DFT results

With r2SCAN, we obtain for KCuAsO4 in I-4, No. 82 a magnetic moment per formula unit of 1.00 μB.

With r2SCAN+U+rVV10, we obtain for KCeVCl6 (potassium cerium vanadium chloride) in P-31c, No. 163 a magnetic moment per formula unit of 0.00 μB.

With r2SCAN, we obtain for NaTa2C2F in P4/nmm, No. 129 a magnetic moment per formula unit of 0.00 μB.

With r2SCAN, we obtain for TiWO5 in Cc a magnetic moment per formula unit of 0.00 μB.

With r2SCAN, we obtain for Sr2Ca2YbC3P2 in Pnma, No. 62 a magnetic moment per formula unit of 0.00 μB.

Calculations on BiOF in I4122 with HSE06 yield a magnetic moment per formula unit of 0.00 μB.

With r2SCAN, we obtain for CoTeO4 in P2_1/c, No. 14 a magnetic moment per formula unit of 0.00 μB.

Calculations on the Mg-Ru compound MgRu5 in P6_3/mcm, No. 193 with r2SCAN (remark: the magnetic order is undecided) yield a magnetic moment per formula unit of 0.00 μB.